ZrRhNiCu (Pmmm), under uniaxial strain of +1.5% in the [001] direction by GGA-PBEsol => lowest zone-center optical phonon frequency (negative if imaginary) 153.4 cm⁻¹
α-Al4SiC4, under uniaxial strain of +1.5% in the [11-20] direction by r2SCAN+D3(BJ)-ATM => lowest zone-center optical phonon frequency (negative if imaginary) 84.95 cm⁻¹, average high-frequency dielectric constant 7.139, long-wavelength refractive index n_∞ averaged over polarisation directions 2.672
SnC (P42/mnm) by GGA-PBEsol => lowest zone-center optical phonon frequency (negative if imaginary) 45.46 cm⁻¹, mean κ_lat (T = 300 K) 118.0 W/mK, lattice thermal conductivity κ_⊥ (normal to c) at 300 K 104.8 W/mK, lattice contribution to the c-axis thermal conductivity at 300 K 144.4 W/mK, κ_l,avg (300 K, no isotope scattering) 151.9 W/mK
Hg2Be3S3Te2 (R3m) by r²SCAN => lowest zone-center optical phonon frequency (negative if imaginary) 15.66 cm⁻¹
HfZrSnSe6 (P312), (0001) biaxial strain, ε = -0.5% by PET-OMat-S+D3(BJ) (machine-learned potential) => lowest zone-center optical phonon frequency (negative if imaginary) 41.40 cm⁻¹
Cs2RbTlCl4 (I4/mmm), under uniaxial strain of +1% in the [001] direction by r²SCAN => lowest zone-center optical phonon frequency (negative if imaginary) -49.65 cm⁻¹
antiperovskite Sc3InN (Pm-3m), ε = -3% along [111], all other strain components zero by PET-MAD-S 1.6 (machine-learned potential) => lowest zone-center optical phonon frequency (negative if imaginary) 153.6 cm⁻¹
Si2Ge3C (Imm2) by r²SCAN => lowest zone-center optical phonon frequency (negative if imaginary) 106.2 cm⁻¹